Calculated properties

Cs<sub>2</sub>H<sub>6</sub>Si (space group Fm-3m, #225)
functional: DFT (r2SCAN)
net spin moment: 0.0 μB per atom

Fe<sub>5</sub>Pd<sub>3</sub> (space group C2/m, #12)
functional: DFT (r2SCAN)
net spin moment: 2.0 μB per atom

PdMnO2 (space group R-3m), on the lattice of PdCoO2
functional: PET-OMat-S (machine-learned potential)
lowest q = 0 optical phonon frequency ν<sub>opt</sub> (minus sign if imaginary): -185.5 cm^-1

Co<sub>3</sub>Hf<sub>2</sub>Pt<sub>3</sub> (space group Pmmm, #47)
functional: DFT (r2SCAN)
plasma energy: 3.46 eV
√⟨v_F²⟩: 4.86 ×10⁵ m/s
ρ<sub>0</sub> × λ: 23.0 ×10⁻¹⁶ Ω m²
minimum plasma energy ħω_p: 2.63 eV
max. plasma freq.: 4.02 eV
ρλ product along the best axis: 16.3 ×10⁻¹⁶ Ω m²

ordered GaSb<sub>0.125</sub>As<sub>0.875</sub> (space group F-43m, #216), O incorporated on the As sublattice (OAs), Wyckoff position 24g (0.0, 0.25, 0.25)
functional: r²SCAN with HSE06 band edges
ZPL for capture of a valence-band hole (initial charge state 0): 0.51 eV
E<sub>rel</sub> (h⁺ capture at q = 0): 0.12 eV
⟨ħω⟩ (h⁺ capture, initial q = 0): 25 meV
lower-bound Huang-Rhys factor for capture of a hole by the defect with charge 0: 4.9
classical hole capture barrier from the configuration coordinate diagram (initial charge 0): 0.32 eV
emission peak energy for radiative hole capture in charge state 0: 0.39 eV

BrHIY (space group P6<sub>3</sub>mc, #186), under 1 GPa
functional: rVV10
mean atomic volume: 24 Å^3/atom

AuCu<sub>4</sub>Sb (space group F-43m, #216)
functional: DFT (r2SCAN)
average volume of copper atoms by Bader partitioning: 11.8 Å^3
average volume of gold atoms by Bader partitioning: 19.4 Å^3
average volume of antimony atoms by Bader partitioning: 19.6 Å^3

Tb4SiBr6 (space group #55)
functional: r²SCAN+rVV10
Tb 5d partial density of states at the Fermi level per eV per Tb atom: 0.70
Si 3p partial density of states at the Fermi level per eV per Si atom: 0.054
Br 4p partial density of states at the Fermi level per eV per Br atom: 0.038

Pt<sub>2</sub>ScSn (space group Pmmn, #59)
functional: DFT (r2SCAN)
density of states at the Fermi energy including spin-orbit interaction: 0.50 per eV per atom

HoS<sub>3</sub>Sc (space group Pnma, #62), at 300 kelvin
functional: DFT (r2SCAN)
lattice thermal conductivity along the a axis: 2.1 W/(m K)
lattice thermal conductivity κ<sub>l</sub> in the b direction: 2.1 W/(m K)
lattice thermal conductivity along [001]: 1.8 W/(m K)

Ca<sub>3</sub>Cl<sub>8</sub>In<sub>2</sub> (space group C2/m, #12)
functional: r²SCAN+rVV10
density: 2.58 g/cm³
ΔE vs. competing phases: 48 meV/atom
atomization energy per atom: 3.92 eV atom⁻¹

D022 Ni<sub>3</sub>W
functional: EAM (force field)
lowest q = 0 optical phonon frequency ν<sub>opt</sub> (minus sign if imaginary): 124.6 cm^-1